Simulation summary

formula	symmetry	case	theory	remark	result
BAsO3	P-1	-	r²SCAN+rVV10	-	average second-order on-site IFC of B atoms 605 N/m; average second-order on-site IFC of As atoms 388 N/m; average second-order on-site IFC of O atoms 348 N/m
ErYCu2O4	P-3m1	-	r2SCAN meta-GGA	4f levels left out	energy above hull (E_hull) 24 meV/atom; mass density 6.17 g/cm³
Sn3SeTe2	I4/mmm	-	DFT (PBEsol)	-	mean atomic volume 30 Å^3/atom
Bi3FeO7	P21	-	HSE06 hybrid DFT	-	calculated E_gap 1.4 eV
NiPd4CuGa2	P4/mmm	-	r2SCAN meta-GGA	-	mean atomic volume 14 Å^3/atom
BiCr2WO8	Cmmm	-	r²SCAN+U	-	heat of formation -2.0 eV per atom
La2CrCu3P4	P-4m2	on the lattice of La2CrIr3P4	PBEsol+DMFT	-	largest lasting magnetic moment of any d shell in the paramagnetic regime 3.995 μB; maximum instantaneous local moment of a d shell 4.130 μB
CaP (calcium monophosphide)	P-6m2	-	r2SCAN meta-GGA	-	stiffness matrix element C11 112 GPa; stiffness matrix element C12 46.7 GPa; stiffness matrix element C13 13.4 GPa; stiffness matrix element C33 112 GPa; stiffness matrix element C44 28.6 GPa